We ran r²SCAN on bismuth indate (Pnma, orthorhombic) and found that its vibrational Helmholtz free energy at 50 K is 50 meV/atom, its vibrational Helmholtz free energy at 100 K is 47 meV/atom, its vibrational Helmholtz free energy at 200 K is 33 meV/atom, its vibrational Helmholtz free energy at 298 K is 10 meV/atom, its vibrational Helmholtz free energy at 600 K is -98 meV/atom and its vibrational Helmholtz free energy at 1000 K is -300 meV/atom.
When Ca1 Ge2 Mg1 O6 (C2/c, monoclinic) is calculated with r²SCAN, the vibrational Helmholtz free energy at 50 K is 74 meV/atom, the vibrational Helmholtz free energy at 100 K is 72 meV/atom, the vibrational Helmholtz free energy at 200 K is 65 meV/atom, the vibrational Helmholtz free energy at 298 K is 50 meV/atom, the vibrational Helmholtz free energy at 600 K is -29 meV/atom and the vibrational Helmholtz free energy at 1000 K is -189 meV/atom.
We ran r²SCAN on O4 Pu1 Sr1 (C2/m, monoclinic) and found that its vibrational Helmholtz free energy at 50 K is 58 meV/atom, its vibrational Helmholtz free energy at 100 K is 56 meV/atom, its vibrational Helmholtz free energy at 200 K is 46 meV/atom, its vibrational Helmholtz free energy at 298 K is 28 meV/atom, its vibrational Helmholtz free energy at 600 K is -66 meV/atom and its vibrational Helmholtz free energy at 1000 K is -247 meV/atom.
We ran r²SCAN on Li5AlS4 (P21/m) and found that its vibrational Helmholtz free energy at 50 K is 50 meV/atom, its vibrational Helmholtz free energy at 100 K is 49 meV/atom, its vibrational Helmholtz free energy at 200 K is 38 meV/atom, its vibrational Helmholtz free energy at 298 K is 18 meV/atom, its vibrational Helmholtz free energy at 600 K is -82 meV/atom and its vibrational Helmholtz free energy at 1000 K is -272 meV/atom.
We ran r²SCAN on Mg3BiN (Pm-3m) and found that its vibrational Helmholtz free energy at 50 K is 44 meV/atom, its vibrational Helmholtz free energy at 100 K is 42 meV/atom, its vibrational Helmholtz free energy at 200 K is 28 meV/atom, its vibrational Helmholtz free energy at 298 K is 5 meV/atom, its vibrational Helmholtz free energy at 600 K is -107 meV/atom and its vibrational Helmholtz free energy at 1000 K is -313 meV/atom.
We ran r²SCAN on Sr2Cu(PO4)2 (C2/m) and found that its vibrational Helmholtz free energy at 50 K is 82 meV/atom, its vibrational Helmholtz free energy at 100 K is 80 meV/atom, its vibrational Helmholtz free energy at 200 K is 70 meV/atom, its vibrational Helmholtz free energy at 298 K is 54 meV/atom, its vibrational Helmholtz free energy at 600 K is -30 meV/atom and its vibrational Helmholtz free energy at 1000 K is -194 meV/atom.
When O6 Pt2 Sn1 (C2/m, monoclinic) is calculated with r2SCAN+rVV10, the vibrational Helmholtz free energy at 50 K is 76 meV/atom, the vibrational Helmholtz free energy at 100 K is 75 meV/atom, the vibrational Helmholtz free energy at 200 K is 67 meV/atom, the vibrational Helmholtz free energy at 298 K is 53 meV/atom, the vibrational Helmholtz free energy at 600 K is -24 meV/atom and the vibrational Helmholtz free energy at 1000 K is -179 meV/atom.
We ran r2SCAN+U on Ca1 Mn1 O6 Si2 (C2/c, monoclinic) and found that its vibrational Helmholtz free energy at 50 K is 84 meV/atom, its vibrational Helmholtz free energy at 100 K is 83 meV/atom, its vibrational Helmholtz free energy at 200 K is 76 meV/atom, its vibrational Helmholtz free energy at 298 K is 63 meV/atom, its vibrational Helmholtz free energy at 600 K is -11 meV/atom and its vibrational Helmholtz free energy at 1000 K is -162 meV/atom.
When Au1 Bi2 K2 Rb3 (R-3m, rhombohedral) is calculated with r2SCAN+rVV10, the vibrational Helmholtz free energy at 50 K is 10 meV/atom, the vibrational Helmholtz free energy at 100 K is -1 meV/atom, the vibrational Helmholtz free energy at 200 K is -41 meV/atom, the vibrational Helmholtz free energy at 298 K is -92 meV/atom, the vibrational Helmholtz free energy at 600 K is -295 meV/atom and the vibrational Helmholtz free energy at 1000 K is -623 meV/atom.
We ran r²SCAN on BaGa2SiS6 (P1) and found that its vibrational Helmholtz free energy at 50 K is 43 meV/atom, its vibrational Helmholtz free energy at 100 K is 39 meV/atom, its vibrational Helmholtz free energy at 200 K is 23 meV/atom, its vibrational Helmholtz free energy at 600 K is -124 meV/atom and its vibrational Helmholtz free energy at 1000 K is -342 meV/atom.
When Hg1 Li1 O4 P1 (P-421m, tetragonal) is calculated with r2SCAN+rVV10, the vibrational Helmholtz free energy at 50 K is 82 meV/atom, the vibrational Helmholtz free energy at 100 K is 80 meV/atom, the vibrational Helmholtz free energy at 200 K is 69 meV/atom, the vibrational Helmholtz free energy at 298 K is 52 meV/atom, the vibrational Helmholtz free energy at 600 K is -33 meV/atom and the vibrational Helmholtz free energy at 1000 K is -199 meV/atom.
When Cr2 O5 Ti1 (Cmcm, orthorhombic) is calculated with r2SCAN+U, the vibrational Helmholtz free energy at 50 K is 77 meV/atom, the vibrational Helmholtz free energy at 100 K is 77 meV/atom, the vibrational Helmholtz free energy at 200 K is 71 meV/atom, the vibrational Helmholtz free energy at 298 K is 60 meV/atom, the vibrational Helmholtz free energy at 600 K is -10 meV/atom and the vibrational Helmholtz free energy at 1000 K is -156 meV/atom.
We ran r2SCAN+rVV10 on Ba1 Mg2 P2 (P-3m1, trigonal) and found that its vibrational Helmholtz free energy at 50 K is 38 meV/atom, its vibrational Helmholtz free energy at 100 K is 36 meV/atom, its vibrational Helmholtz free energy at 200 K is 21 meV/atom, its vibrational Helmholtz free energy at 298 K is -4 meV/atom, its vibrational Helmholtz free energy at 600 K is -123 meV/atom and its vibrational Helmholtz free energy at 1000 K is -339 meV/atom.
We ran r²SCAN on O19 Sb6 Sr4 (I23, cubic) and found that its vibrational Helmholtz free energy at 50 K is 68 meV/atom, its vibrational Helmholtz free energy at 100 K is 67 meV/atom, its vibrational Helmholtz free energy at 200 K is 57 meV/atom, its vibrational Helmholtz free energy at 298 K is 41 meV/atom, its vibrational Helmholtz free energy at 600 K is -46 meV/atom and its vibrational Helmholtz free energy at 1000 K is -216 meV/atom.
When CsTe2O6 (R-3m) is calculated with r²SCAN, the vibrational Helmholtz free energy at 50 K is 60 meV/atom, the vibrational Helmholtz free energy at 100 K is 57 meV/atom, the vibrational Helmholtz free energy at 200 K is 45 meV/atom, the vibrational Helmholtz free energy at 298 K is 24 meV/atom, the vibrational Helmholtz free energy at 600 K is -76 meV/atom and the vibrational Helmholtz free energy at 1000 K is -264 meV/atom.
We ran r²SCAN on Ba4 Cu2 O7 (P21/c, monoclinic) and found that its vibrational Helmholtz free energy at 50 K is 48 meV/atom, its vibrational Helmholtz free energy at 100 K is 45 meV/atom, its vibrational Helmholtz free energy at 200 K is 31 meV/atom, its vibrational Helmholtz free energy at 298 K is 8 meV/atom, its vibrational Helmholtz free energy at 600 K is -102 meV/atom and its vibrational Helmholtz free energy at 1000 K is -306 meV/atom.
We ran r²SCAN on KBBF (R32, rhombohedral) and found that its vibrational Helmholtz free energy at 50 K is 98 meV/atom, its vibrational Helmholtz free energy at 100 K is 96 meV/atom, its vibrational Helmholtz free energy at 200 K is 88 meV/atom, its vibrational Helmholtz free energy at 298 K is 73 meV/atom, its vibrational Helmholtz free energy at 600 K is -1 meV/atom and its vibrational Helmholtz free energy at 1000 K is -149 meV/atom.
When Li1 Mg2 N4 Re1 (Pmn21, orthorhombic) is calculated with r²SCAN, the vibrational Helmholtz free energy at 50 K is 79 meV/atom, the vibrational Helmholtz free energy at 100 K is 78 meV/atom, the vibrational Helmholtz free energy at 200 K is 71 meV/atom, the vibrational Helmholtz free energy at 298 K is 58 meV/atom, the vibrational Helmholtz free energy at 600 K is -17 meV/atom and the vibrational Helmholtz free energy at 1000 K is -169 meV/atom.
We ran r²SCAN on F1 K2 O10 Sc1 Si4 (I4/m, tetragonal) and found that its vibrational Helmholtz free energy at 50 K is 85 meV/atom, its vibrational Helmholtz free energy at 100 K is 84 meV/atom, its vibrational Helmholtz free energy at 200 K is 75 meV/atom, its vibrational Helmholtz free energy at 298 K is 59 meV/atom, its vibrational Helmholtz free energy at 600 K is -21 meV/atom and its vibrational Helmholtz free energy at 1000 K is -179 meV/atom.
When SrNi(CN)4·5H2O (C2/m, monoclinic) is calculated with r2SCAN+rVV10, the vibrational Helmholtz free energy at 50 K is 176 meV/atom, the vibrational Helmholtz free energy at 100 K is 174 meV/atom, the vibrational Helmholtz free energy at 200 K is 164 meV/atom, the vibrational Helmholtz free energy at 298 K is 149 meV/atom, the vibrational Helmholtz free energy at 600 K is 74 meV/atom and the vibrational Helmholtz free energy at 1000 K is -69 meV/atom.
When Ag2 Ge1 Hg1 S4 (Pc, monoclinic) is calculated with r²SCAN, the vibrational Helmholtz free energy at 50 K is 30 meV/atom, the vibrational Helmholtz free energy at 100 K is 23 meV/atom, the vibrational Helmholtz free energy at 200 K is -2 meV/atom, the vibrational Helmholtz free energy at 298 K is -37 meV/atom, the vibrational Helmholtz free energy at 600 K is -189 meV/atom and the vibrational Helmholtz free energy at 1000 K is -448 meV/atom.
When B4 Nd1 Rh4 (P42/nmc, tetragonal) is calculated with r²SCAN, the vibrational Helmholtz free energy at 50 K is 52 meV/atom, the vibrational Helmholtz free energy at 100 K is 50 meV/atom, the vibrational Helmholtz free energy at 200 K is 38 meV/atom, the vibrational Helmholtz free energy at 298 K is 17 meV/atom, the vibrational Helmholtz free energy at 600 K is -87 meV/atom and the vibrational Helmholtz free energy at 1000 K is -281 meV/atom.
We ran r²SCAN on perovskite SrHfS3 (Pnma) and found that its vibrational Helmholtz free energy at 50 K is 33 meV/atom, its vibrational Helmholtz free energy at 100 K is 29 meV/atom, its vibrational Helmholtz free energy at 200 K is 10 meV/atom, its vibrational Helmholtz free energy at 298 K is -20 meV/atom, its vibrational Helmholtz free energy at 600 K is -153 meV/atom and its vibrational Helmholtz free energy at 1000 K is -388 meV/atom.
When half-Heusler yttrium palladium bismuthide is calculated with r²SCAN, the vibrational Helmholtz free energy at 50 K is 21 meV/atom, the vibrational Helmholtz free energy at 100 K is 15 meV/atom, the vibrational Helmholtz free energy at 200 K is -11 meV/atom, the vibrational Helmholtz free energy at 298 K is -48 meV/atom, the vibrational Helmholtz free energy at 600 K is -207 meV/atom and the vibrational Helmholtz free energy at 1000 K is -478 meV/atom.